In2AlN3 in P-3m1, under +3% shear between [0001] and [11-20] by PET-OMAD-S+D3(BJ) (machine-learned potential) -> direction-averaged lattice contribution to the thermal conductivity at 300 K 9.191 W m-1 K-1, lattice thermal conductivity perpendicular to the c axis at 300 K 9.381 W m-1 K-1, κph ∥ c at 300 K 8.812 W m-1 K-1, mean κ_lat of the monoisotopic crystal at T = 300 K 9.199 W m-1 K-1
PbAs2O6 in P-31m by DFT (PBEsol) (remark: doubtful) -> direction-averaged lattice contribution to the thermal conductivity at 300 K 7.662 W m-1 K-1, lattice thermal conductivity perpendicular to the c axis at 300 K 9.798 W m-1 K-1, κph ∥ c at 300 K 3.388 W m-1 K-1, mean κ_lat of the monoisotopic crystal at T = 300 K 7.677 W m-1 K-1